Computed values

- FePO<sub>4</sub> (space group C2): PBEsol+SOC magnetic moment 0.00 μB per formula unit
- MnAs2S4 (space group C2/c): r2SCAN+rVV10 magnetic moment 0.00 μB per formula unit
- Ba2CaV2Si4O14 (space group P1): r2SCAN+U magnetic moment 0.00 μB per formula unit
- alpha-ZrNBr: GGA-PBE magnetic moment 0.00 μB per formula unit
- CrFeCoSn (space group F-43m): r²SCAN (remark: doubtful: the cells may be in different spin or electronic states, so their differences needn't come from the stated change; another spin order may be lower) magnetic moment 2.45 μB per formula unit
- Sr<sub>3</sub>MnAlO<sub>6</sub> (space group C2/c): r²SCAN (remark: another spin order may be lower) magnetic moment 4.00 μB per formula unit
- TaMoCo<sub>6</sub> (space group P4/mmm): RPBE (remark: another spin order may be lower) magnetic moment 1.64 μB per formula unit
- ScAgC (space group I4/mmm): r²SCAN magnetic moment 0.00 μB per formula unit
- LiAl<sub>2</sub>TaW<sub>2</sub>N<sub>6</sub> (space group C222<sub>1</sub>): r²SCAN magnetic moment 0.00 μB per formula unit
- Rh<sub>2</sub>Si (space group P-62m): r²SCAN magnetic moment 0.00 μB per formula unit
- Ca2FeO4 (space group Cmce): r²SCAN (remark: the magnetic order is undecided) magnetic moment 3.73 μB per formula unit
- Cr<sub>4</sub>Hf<sub>2</sub>Si<sub>5</sub> (space group Ibam): GGA-PBE magnetic moment 0.00 μB per formula unit
- CaGaC<sub>3</sub> (space group P6/mmm): r²SCAN magnetic moment 0.00 μB per formula unit
- NaPdVF<sub>6</sub> (space group P31c): r²SCAN magnetic moment 0.00 μB per formula unit
- N<sub>2</sub>IO<sub>6</sub>Br (space group P1): rev-vdW-DF2 magnetic moment 0.00 μB per formula unit
- Ba2NiZrO6 (space group Fm-3m): r²SCAN magnetic moment 0.00 μB per formula unit
- Ag<sub>5</sub>In<sub>2</sub>O<sub>6</sub> (space group P-31m): r²SCAN magnetic moment 0.00 μB per formula unit
- Cu<sub>2</sub>CrSe<sub>4</sub> (space group Ama2): DFT-LDA (remark: another spin order may be lower) magnetic moment 1.01 μB per formula unit
- Sr<sub>2</sub>RuFeO<sub>6</sub> (space group P4/mmm): GGA-PBEsol (remark: doubtful; other calculations of this phase find no net moment) magnetic moment 4.69 μB per formula unit
- Co<sub>3</sub>Cu<sub>5</sub> (space group P4mm): BLYP (remark: another spin order may be lower) magnetic moment 4.76 μB per formula unit
- FeTiBr<sub>2</sub>F<sub>5</sub> (space group Cmmm): r2SCAN+U magnetic moment 5.00 μB per formula unit
- Fe6Ge2B (space group P-62m): r²SCAN magnetic moment 13.71 μB per formula unit
- CrSCl (space group Pmma): r2SCAN+rVV10 magnetic moment 0.00 μB per formula unit
- HgScIO<sub>6</sub> (space group P-31c): r2SCAN+D4 magnetic moment 0.00 μB per formula unit